r²SCAN run on BaAuSi3 (space group I4mm) finished: heat of formation = -0.38 eV/atom
r²SCAN+U run on orthorhombic FeO(OH) (iron(III) oxyhydroxide) (space group #29) finished: heat of formation = -1.39 eV/atom [observed: FeO(OH) (goethite (α), Pnma): formation enthalpy = -559.3 kJ/mol (298 K)]
r²SCAN+rVV10 run on tetragonal RbBr2 (space group #139) finished: heat of formation = -1.34 eV/atom
r²SCAN run on antiperovskite Mn3PdN (space group Pm-3m) finished: heat of formation = -0.55 eV/atom
HSE run on tetragonal Tl2SrSnTe4 (space group #121) finished: heat of formation = -0.70 eV/atom
HSE run on cubic RbSbF6 (rubidium hexafluoroantimonate) (space group #225) finished: heat of formation = -2.67 eV/atom
r²SCAN+rVV10 run on La4Zn3Sb8 (space group P-42m) finished: heat of formation = -0.89 eV/atom
TPSS run on cubic W3Au (space group #225) finished: heat of formation = 0.56 eV/atom
r²SCAN run on tetragonal Zr2ReIn (space group #123) finished: heat of formation = -0.28 eV/atom
MACE-MPA-0 (machine-learned potential) run on tetragonal MgSnP (space group #129) finished: heat of formation = -0.26 eV/atom
r²SCAN run on monoclinic Na2Tl4(CO3)3 (space group #8) finished: heat of formation = -1.41 eV/atom
r²SCAN run on monoclinic Li2GeO3 (lithium metagermanate) (space group #15) finished: heat of formation = -2.13 eV/atom